Computed values

crystal; space group; system; functional; interaction parameter [eV per shared site]; density [g/cm³]; volume above Vegard's law [%]
Ni0.375Mg0.625MoO4; P2/c; random alloy; r2SCAN+U; 0.021; 5.06; 0.0